Simulation summary

1. CuAlCr₄Te₈ (F-43m), neutral aluminum vacancy (V_Al), in the aluminum-rich limit: r²SCAN+rVV10 energy of formation with atoms fixed at their unrelaxed positions 1.74 eV
2. Cs₃PaPu₃Se₈ (R-3m): r²SCAN+rVV10 ratio of bulk modulus to shear modulus 1.76, longitudinal speed of sound 2.98 km/s, shear-wave speed c_s 1.70 km/s, mean sound speed 1.89 km/s, Debye temperature 171 K, glass limit of κ_lat 0.33 W/(m·K)
3. Si₂CGe (P3m1), +1.6% (0001) biaxial strain: GFN1-xTB (tight binding) D(E) averaged from about 0.2 eV below to about 0.2 eV above E_F 0.057 states/eV per atom, ΔE vs. the undeformed cell 5.581 meV/atom, average in-plane stress (σ_xx + σ_yy)/2 (tensile > 0) 3.346 GPa
4. (11-20) BaNbRhO₆ surface (P312), 5.3 Å thick film: DFT (LDA) surface EA 5.37 eV
5. SrSc₂Te₄ (P2₁/m): DFT-r2SCAN lattice parameter a 4.273 Å, lattice parameter b 14.67 Å, cell length c 7.292 Å
6. CaLaF₅ (C2/c): r²SCAN shifted to the HSE06 gap direct absorption onset at α = 1 μm⁻¹ 9.06 eV, computed absorption onset relative to the band gap 0.03 eV, direct absorption onset at α = 10 μm⁻¹ 9.26 eV, optical absorption coefficient for vertical transitions at a wavelength of 589 nm 0.00 per μm, ideal solar cell efficiency for a 0.5 μm thick absorber with direct absorption only 0.0 %
7. Ti₂IrPdCu₂Ga₂ (P-4m2): DFT-r2SCAN colour parameter L* 75, color coordinate a* 3, b* coordinate in CIELAB colour space 8, C* value in CIELAB color space 8
8. CaHfSi2O7 (C2): r²SCAN shifted to the HSE06 gap direct absorption onset at α = 1 μm⁻¹ 7.34 eV, computed absorption onset relative to the band gap 0.39 eV, direct absorption onset at α = 10 μm⁻¹ 7.60 eV, optical absorption coefficient for vertical transitions at a wavelength of 589 nm 0.00 per μm, ideal solar cell efficiency for a 0.5 μm thick absorber with direct absorption only 0.0 %